| Compound | Symmetry | Functional | Remark | Result |
|---|---|---|---|---|
| La$_4$Zn$_5$P | P-3m1 | DFT (r2SCAN) | the magnetic order is undecided | largest atomic moment 0.17 μB; magnetisation 0.08 T; size of the spin polarisation at Fermi level 11 % |
| Ir$_2$ReO$_6$ | P4$_2$/mnm | DFT-PBEsol | the magnetic order is undecided | largest atomic moment 0.29 μB; magnetisation 0.07 T; size of the spin polarisation at Fermi level 10 %; lead of parallel spins over the best other order 1 meV per magnetic atom |
| NbFe$_2$ | P6$_2$22 | r2SCAN+rVV10 | - | largest atomic moment 2.59 μB; magnetisation 1.19 T; size of the spin polarisation at Fermi level 18 %; lead of parallel spins over the best other order 69 meV per magnetic atom |
| MnCoGa | P-3m1 | DFT (r2SCAN) | - | largest atomic moment 3.54 μB; magnetisation 0.00 T; size of the spin polarisation at Fermi level 0.00 %; lead of parallel spins over the best other order -25 meV per magnetic atom |
| Sr3Ru2O7 | Ccce | DFT (r2SCAN) | the magnetic order is undecided | largest atomic moment 1.12 μB; magnetisation 0.30 T; size of the spin polarisation at Fermi level 100 %; lead of parallel spins over the best other order 1 meV per magnetic atom |
| Cd4MnTe5 | I-4m2 | r2SCAN+rVV10 | - | largest atomic moment 4.35 μB; magnetisation 0.00 T; lead of parallel spins over the best other order -52 meV per magnetic atom |
| Sr7Cu16MnO24 | P1 | r2SCAN+U | the magnetic order is undecided | largest atomic moment 4.28 μB; magnetisation 0.09 T; lead of parallel spins over the best other order -152.8 meV per magnetic atom |
| Ca$_3$V$_{12}$O$_{29}$(BO$_3$) | P1 | hybrid DFT (HSE06) | the magnetic order is undecided | largest atomic moment 0.77 μB; magnetisation 0.10 T; lead of parallel spins over the best other order 0.0 meV per magnetic atom |
| Mn$_3$GaSiTe$_6$ | P31c | DFT (r2SCAN) | the magnetic order is undecided | largest atomic moment 4.37 μB; magnetisation 0.00 T; size of the spin polarisation at Fermi level 0.00 %; lead of parallel spins over the best other order -3 meV per magnetic atom |
| Fe$_{11}$Co$_5$ | Pm-3m | DFT (r2SCAN) | - | largest atomic moment 2.91 μB; magnetisation 2.45 T; size of the spin polarisation at Fermi level 38 %; lead of parallel spins over the best other order 109 meV per magnetic atom |
| NdTb$_2$O$_5$ | R-3m | DFT (r2SCAN) | 4f moments left out | largest atomic moment 0.29 μB; magnetisation 0.10 T; size of the spin polarisation at Fermi level 100 %; lead of parallel spins over the best other order 6 meV per magnetic atom |
| LiMnPd2 | P-6m2 | DFT (r2SCAN) | - | largest atomic moment 4.05 μB; magnetisation 0.00 T; size of the spin polarisation at Fermi level 0.00 %; lead of parallel spins over the best other order -140 meV per magnetic atom |
| NiS$_2$O$_6$F$_2$ | P-3 | r2SCAN+U+rVV10 | the magnetic order is undecided | largest atomic moment 1.75 μB; magnetisation 0.17 T; lead of parallel spins over the best other order 0.0 meV per magnetic atom |
| HfTi$_3$O$_5$ | Imm2 | r2SCAN+U | the magnetic order is undecided | largest atomic moment 0.72 μB; magnetisation 0.06 T; size of the spin polarisation at Fermi level 26 % |
| MnCo$_4$Pt$_3$ | R-3m | DFT (r2SCAN) | - | largest atomic moment 3.88 μB; magnetisation 1.38 T; size of the spin polarisation at Fermi level 47 %; lead of parallel spins over the best other order 19 meV per magnetic atom |
| LiMgCr$_4$Se$_8$ | F-43m | DFT (r2SCAN) | - | largest atomic moment 2.91 μB; magnetisation 0.43 T; size of the spin polarisation at Fermi level 91 %; lead of parallel spins over the best other order 28 meV per magnetic atom |
| Fe$_8$Al | I4/mmm | DFT (r2SCAN) | - | largest atomic moment 2.77 μB; magnetisation 2.24 T; size of the spin polarisation at Fermi level 47 %; lead of parallel spins over the best other order 220 meV per magnetic atom |
| LiCo$_3$Ga$_4$ | Pmmm | DFT (r2SCAN) | - | largest atomic moment 1.01 μB; magnetisation 0.00 T; size of the spin polarisation at Fermi level 0.00 %; lead of parallel spins over the best other order -5 meV per magnetic atom |
| CrVTe$_4$ | P2$_1$/c | r2SCAN+rVV10 | - | largest atomic moment 2.89 μB; magnetisation 0.39 T; size of the spin polarisation at Fermi level 18 %; lead of parallel spins over the best other order 15 meV per magnetic atom |